Q: What does r²SCAN+U give for Mn<sub>2</sub>P<sub>5</sub>O<sub>16</sub> (space group #13)?
A: The calculated bandgap energy is 0.18 eV.

Q: What does r2SCAN give for Sc<sub>3</sub>Rh<sub>4</sub>Al (space group #166)?
A: The calculated bandgap energy is 0.00 eV.